Computed values

r2SCAN+U, Reuss's bound at 300 K run on alpha-MnSe finished: bulk modulus at room temperature (Reuss average, r2SCAN+U) = 67.1 GPa